First-principles data

At the r²SCAN+rVV10 with HSE06 band edges level, F-43m AlP(110) on I-42d AgAlS2(110), fit 2 (remark: this method missed its lab check) shows a valence-band edge of AlP above that of AgAlS₂ of 0.28 eV and a conduction-band edge of AlP above that of AgAlS₂ of -0.65 eV.
At the r²SCAN+rVV10 with HSE06 band edges level, tetragonal ZnGa₂Te₄(100) on top of tetragonal InGaAs₂(001) [zincblende (100)] shows a valence-band edge of ZnGa₂Te₄ above that of InGaAs₂ of -1.46 eV and a conduction-band edge of ZnGa₂Te₄ above that of InGaAs₂ of -0.48 eV.
According to r²SCAN+rVV10 with HSE06 band edges, cubic HfO₂(111) on top of zircon-type TaBO₄(100) has a valence-band edge of HfO₂ above that of TaBO₄ of 0.314 eV and a conduction-band edge of HfO₂ above that of TaBO₄ of 0.452 eV.
At the r²SCAN+rVV10 with HSE06 band edges level, Fm-3m MgSe(100) on Cmc21 Rb2S3(010), fit 2 shows a valence-band edge of MgSe above that of Rb₂S₃ of 0.220 eV and a conduction-band edge of MgSe above that of Rb₂S₃ of 0.362 eV.
According to r²SCAN+rVV10 with HSE06 band edges, Pbcn MgNb2O6(100) on Fd-3m ZnGa2O4(111) has a valence-band edge of MgNb₂O₆ above that of ZnGa₂O₄ of -1.63 eV and a conduction-band edge of MgNb₂O₆ above that of ZnGa₂O₄ of -0.86 eV.
According to r²SCAN+rVV10 with HSE06 band edges, monoclinic Bi₂Se₃O₁₀(100) on top of orthorhombic BiF₃(101) has a valence-band edge of Bi₂Se₃O₁₀ above that of BiF₃ of 0.42 eV.
At the r²SCAN+rVV10 with HSE06 band edges level, hexagonal BaNiO₃(101̄0) on top of orthorhombic SiS₂(100) shows a valence-band edge of BaNiO₃ above that of SiS₂ of 1.54 eV and a conduction-band edge of BaNiO₃ above that of SiS₂ of 0.86 eV.
According to r²SCAN+rVV10 with HSE06 band edges, monoclinic HfS₃(001) on top of stannite Cu₂CdGeTe₄(110), lattice match 2 has a valence-band edge of HfS₃ above that of Cu₂CdGeTe₄ of -1.43 eV and a conduction-band edge of HfS₃ above that of Cu₂CdGeTe₄ of -0.0142 eV.
At the r²SCAN+rVV10 with HSE06 band edges level, F-43m GaP(110) on R-3m RbSmO2(10-14) (remark: 4f levels left out) shows a valence-band edge of GaP above that of RbSmO₂ of 1.09 eV and a conduction-band edge of GaP above that of RbSmO₂ of -1.58 eV.
According to r²SCAN+rVV10 with HSE06 band edges, cubic AlAs(110) on top of monoclinic ScAl₃N₄(010) [wurtzite (11-20)] has a valence-band edge of AlAs above that of ScAl₃N₄ of 1.69 eV and a conduction-band edge of AlAs above that of ScAl₃N₄ of -1.37 eV.
According to r²SCAN+rVV10 with HSE06 band edges, cubic BaO(100) on top of orthorhombic InVO₄(011) has a valence-band edge of BaO above that of InVO₄ of 3.10 eV and a conduction-band edge of BaO above that of InVO₄ of 1.68 eV.
At the r²SCAN+rVV10 with HSE06 band edges level, F-43m GaP(110) on R-3m Bi2Te3(0001), fit 2 shows a valence-band edge of GaP above that of Bi₂Te₃ of -0.0519 eV and a conduction-band edge of GaP above that of Bi₂Te₃ of 1.90 eV.